Simulation summary

CaMnC (calcium manganese carbide) in No. 129 / r2SCAN+rVV10 / electrons outside the atoms per formula unit 0.21
V-Ru-Pt compound V$_3$Ru$_3$Pt$_2$ in No. 47 / r2SCAN / elastic constant (C44) 213 GPa / elastic constant (C55) 160 GPa / elastic constant (C66) 174 GPa
CdBeS$_2$ (cadmium beryllium sulfide) in No. 33, cadmium vacancy (V$_{\mathrm{Cd}}$), in the growth that favours it most / r2SCAN with HSE06 band edges (remark: further charges may be stable) / formation energy with Fermi level in mid gap 1.08 eV
tellurium(IV) fluoride in No. 19, (102) surface, F-terminated, with half a plane of F, TeF$_3$ (out of Te$_2$F$_3$), F, F, Te$_2$F$_2$ (out of Te$_2$F$_3$), F, half a plane of F and F beneath, from the bulk band edges / HSE06 / surface electron affinity 3.31 eV